DFT results

According to HSE06, orthorhombic PdAl (Pnma) has a volume of the unit cell of 115.1 Å³ and a number of atoms in the cell of 8.
According to r2SCAN, orthorhombic diyttrium trisulfide (Y2S3) (Pnma) has a volume of the unit cell (20 atoms) of 432.8 Å³.
At the PET-OMat-S (machine-learned potential) level, rhombohedral HfTi3WC5 (R3m) shows a volume of the unit cell (hexagonal axes, Z = 3) of 320.9 Å³ and a volume per atom of 10.70 Å³.
According to LDA, tetragonal Ta2Pd2AlIn (P-4m2) has a volume of the unit cell of 109.3 Å³ and a number of formula units Z of 1.
At the r2SCAN level, MgHgSe2 (Pmn21) shows a volume of the unit cell of 222.0 Å³ and a number of formula units Z of 2.
According to r2SCAN, tetragonal Hf3ZrO8 (P-42m) has a volume of the unit cell (12 atoms) of 132.3 Å³.
At the PBEsol level, Li2SrMgAsPO8 (P3) shows a volume of the unit cell (14 atoms) of 156.0 Å³.
At the r2SCAN+D3(BJ) level, monoclinic In2Ga2Se3Te (Pm) shows a volume of the unit cell of 228.4 Å³, a number of formula units Z of 1 and a volume per atom of 28.56 Å³.
According to PBE+U, CaMn2O4 marokite has a volume of the unit cell of 320.6 Å³ and a number of atoms in the cell of 28.
According to HSE06, tetragonal BaNa2HfSe4 (I-42m) has a volume of the unit cell (Z = 2) of 484.9 Å³.
According to r2SCAN, tetragonal HfFeRhIn (P4/nmm) has a volume of the unit cell of 125.2 Å³ and a number of atoms in the cell of 8.
According to r2SCAN, orthorhombic ScGa2 (Cmmm) has a volume of the unit cell of 211.9 Å³, a number of atoms in the cell of 12 and a volume per atom of 17.66 Å³.
According to r2SCAN+rVV10, In2BiO2 (Fmmm) has a volume of the unit cell (Z = 4) of 374.6 Å³.
According to r2SCAN, 3R-silver aluminium oxide has a volume of the unit cell (hexagonal axes, 12 atoms) of 132.1 Å³ and a volume per atom of 11.01 Å³.
At the HSE06 level, ludwigite-type Cu2FeO2(BO3) shows a volume of the unit cell of 353.9 Å³ and a number of formula units Z of 4.
According to PBEsol, RbMg2BO3Br2 (R32) has a volume of the unit cell (hexagonal axes, Z = 3) of 646.8 Å³ and a volume per atom of 23.96 Å³.
According to PBE, ilmenite-type MgGeO3 (R-3) has a volume of the unit cell (hexagonal axes, Z = 6) of 302.2 Å³.
At the PET-OMat-S (machine-learned potential) level, orthorhombic B3SbAs2 (Imm2) shows a volume of the unit cell (12 atoms) of 184.4 Å³ and a volume per atom of 15.37 Å³.
According to SevenNet-l3i5+D3(BJ) (machine-learned potential), WMoSe3Te (C2/m) has a volume of the unit cell (24 atoms) of 502.4 Å³ and a volume per atom of 20.93 Å³.
According to PET-MAD-S 1.6 (machine-learned potential), hexagonal RbZnP (P-6m2) has a volume of the unit cell (3 atoms) of 77.60 Å³.
According to PBEsol, cubic SrBaTi2O6 (Fm-3m) has a volume of the unit cell (40 atoms) of 488.6 Å³.
According to PBEsol, monoclinic scandium orthoarsenate (ScAsO4) (P2_1/c) has a volume of the unit cell (Z = 2) of 125.5 Å³.
According to SevenNet-0+D3(BJ) (machine-learned potential), hafnium zirconate (HfZrO4) (Cmmm) has a volume of the unit cell of 154.1 Å³ and a number of atoms in the cell of 12.
According to rigid-ion Morse (force field), tetragonal BaCaZr2O6 (I-42m) has a volume of the unit cell (20 atoms) of 280.6 Å³ and a volume per atom of 14.03 Å³.
At the vdW-DF2 level, trigonal Cd8S7Se (P3m1) shows a volume of the unit cell of 447.1 Å³ and a number of atoms in the cell of 16.
At the r2SCAN+rVV10 level, NiScSe (P4/nmm) shows a volume of the unit cell (6 atoms) of 107.9 Å³.
At the PBE level, NaLi(BF4)2 (C2/m) shows a volume of the unit cell (24 atoms) of 296.2 Å³ and a volume per atom of 12.34 Å³.
At the PBEsol level, orthorhombic zirconium monosilicide (ZrSi) (Cmmm) shows a volume of the unit cell (Z = 2) of 70.09 Å³.
According to PBEsol, double perovskite La2NiTiO6 has a volume of the unit cell (Z = 2) of 236.6 Å³ and a volume per atom of 11.83 Å³.
According to r2SCAN+rVV10, Cs3Pb4Cl12 (Im-3) has a volume of the unit cell (38 atoms) of 1360 Å³ and a volume per atom of 35.79 Å³.
According to r2SCAN, tetragonal TlPbAcSe6 (I4cm) has a volume of the unit cell of 1068 Å³ and a number of atoms in the cell of 36.
According to r2SCAN+U, tetragonal Mg2MnF6 (P4_2/mnm) has a volume of the unit cell of 209.0 Å³ and a number of formula units Z of 2.